Simulation summary

Calculations on HfIr₆Pt₃Zr₂ (space group C2/m) with DFT (PBEsol) yield an enthalpy of formation of -0.9 eV/atom.
With r2SCAN meta-GGA, we obtain for La2EuB10O19 (space group C2) an enthalpy of formation of -2.9 eV/atom.
Calculations on Al₃NiPtRhZr₃ (space group P-6) with r2SCAN meta-GGA yield an enthalpy of formation of -0.9 eV/atom.
With r2SCANh, we obtain for BaHfSe₃ (space group Pnma) an enthalpy of formation of -2.0 eV/atom.
With r2SCAN meta-GGA, we obtain for Bi2ZnB2O7 (space group Pba2) an enthalpy of formation of -1.9 eV/atom.
With PET-OMAD-S (machine-learned potential), we obtain for Ca₆S₂SeTe₃ (space group C2) an enthalpy of formation of -1.9 eV/atom.
With HSE06 hybrid DFT, we obtain for Mn₂MoV₁₂W (space group I4/mmm) an enthalpy of formation of 0.1 eV/atom.
Calculations on SrHg2O2Cl2 (space group P21/c) with r2SCAN meta-GGA yield an enthalpy of formation of -1.5 eV/atom.